r2SCAN+rVV10 run on C₄H₅BrN₂O (#2) finished: volume of the unit cell (26 atoms) = 277.9 Å³
BEEF-vdW run on CIF₃ (trifluoroiodomethane) (#36) finished: volume of the unit cell (20 atoms) = 436.9 Å³, volume per atom = 21.84 Å³
PBE run on AuPbPr (#194) finished: volume of the unit cell = 160.5 Å³, number of formula units Z = 2
r2SCAN run on I₁₀SnTl₆ (#163) finished: volume of the unit cell (34 atoms) = 1341 Å³, volume per atom = 39.45 Å³
PBEsol+D3 run on Ga₂SeSi (#122) finished: volume of the unit cell = 366.3 Å³, number of atoms in the cell = 16, volume per atom = 22.89 Å³
r2SCAN run on B₂InIr₂ (#139) finished: volume of the unit cell (Z = 2) = 126.2 Å³, volume per atom = 12.62 Å³
r2SCAN+U run on CoLa₂O₁₂Sr₂W₂ (#166) finished: volume of the unit cell (hexagonal axes) = 724.5 Å³, number of formula units Z = 3, volume per atom = 12.71 Å³
r2SCAN run on Sc₂Sn₃Zn₃ (#47) finished: volume of the unit cell (Z = 1) = 157.5 Å³
MACE-MPA-0 (machine-learned potential) run on GeSi3 (P3m1) finished: volume of the unit cell = 84.78 Å³, number of formula units Z = 1, volume per atom = 21.20 Å³
MACE-MPA-0 (machine-learned potential) run on BiFe₂LaO₆ (#146) finished: volume of the unit cell (hexagonal axes) = 384.0 Å³, number of formula units Z = 3
r2SCAN+D4 run on B₂F₇Ga (#1) finished: volume of the unit cell = 135.3 Å³, number of formula units Z = 1, volume per atom = 13.53 Å³
r2SCAN+rVV10 run on KZnSb2 (P4/nmm) finished: volume of the unit cell = 239.5 Å³, number of atoms in the cell = 8
PET-OMAD-S (machine-learned potential) run on stannite copper zinc silicon sulfide finished: volume of the unit cell = 280.6 Å³, number of atoms in the cell = 16, volume per atom = 17.54 Å³
PBEsol run on NiRh₃ (#139) finished: volume of the unit cell = 102.5 Å³, number of formula units Z = 2, volume per atom = 12.81 Å³
BLYP run on LaTe3 (Cmcm) (remark: it relaxed far from the starting structure) finished: volume of the unit cell = 819.4 Å³, number of atoms in the cell = 16
HSE06 run on B₃Ga₄N₇ (#146) finished: volume of the unit cell (hexagonal axes) = 364.9 Å³, number of formula units Z = 3, volume per atom = 8.688 Å³
r2SCAN+rVV10 run on Eu₃OSn (#221) finished: volume of the unit cell = 122.9 Å³, number of atoms in the cell = 5
PBE run on HfZr2TiN4 (I-4m2) finished: volume of the unit cell = 184.8 Å³, number of formula units Z = 2, volume per atom = 11.55 Å³
MACE-MPA-0 (machine-learned potential) run on NaS₂V (#160) finished: volume of the unit cell (hexagonal axes, Z = 3) = 217.9 Å³
PET-OMat-S (machine-learned potential) run on CoGe₃Pt₄ (#139) finished: volume of the unit cell = 247.7 Å³, number of formula units Z = 2, volume per atom = 15.48 Å³
r2SCAN run on IrO₄Pt (#65) finished: volume of the unit cell = 129.6 Å³, number of formula units Z = 2
PBE run on Cd₂Mn₂N (#65) finished: volume of the unit cell = 155.3 Å³, number of atoms in the cell = 10
PBEsol run on As₃Cd₂PPbSn (#1) finished: volume of the unit cell (8 atoms) = 223.9 Å³
r2SCAN run on AuC₂HgZr₄ (#187) (remark: doubtful) finished: volume of the unit cell = 140.0 Å³, number of formula units Z = 1
OFR2 run on AgScSn (#216) finished: volume of the unit cell = 266.4 Å³, number of atoms in the cell = 12
MACE-MPA-0 (machine-learned potential) run on GaIn₅P₄Sb₂ (#25) finished: volume of the unit cell (12 atoms) = 341.5 Å³, volume per atom = 28.46 Å³
HSE06 run on Ba₂Pt₂Zn (#166) finished: volume of the unit cell (hexagonal axes, 15 atoms) = 519.2 Å³
PBE run on CsPbBr₃ (cesium lead bromide) (#140) finished: volume of the unit cell (20 atoms) = 842.0 Å³
LDA run on KScTi2O6 (P4/mmm) finished: volume of the unit cell = 108.4 Å³, number of formula units Z = 1
r2SCAN+U run on Hf2V2O9 (Cmce) finished: volume of the unit cell (104 atoms) = 1498 Å³
r2SCAN+D3(BJ) run on La2ReO5 (P4/n) finished: volume of the unit cell (32 atoms) = 465.4 Å³
SevenNet-0 (machine-learned potential) run on Ba₂CuPt₃ (#166) finished: volume of the unit cell (hexagonal axes) = 388.4 Å³, number of formula units Z = 3, volume per atom = 21.58 Å³